DFT results

compound; space group; method; result
AuZnBi; Cmcm; r2SCAN+rVV10; "volume of the conventional unit cell (12 atoms) 266.3 Å³; volume per atom 22.19 Å³"
SrCaMg8Ge6; I4/mmm; PBEsol; "unit cell volume 705.5 Å³; number of formula units Z 2"
Pt8Ga; I4/mmm; PBEsol; cell volume (18 atoms) 268.0 Å³
AlSCl; R3m; HSE06+D3; volume of the conventional unit cell (hexagonal axes, Z = 3) 214.2 Å³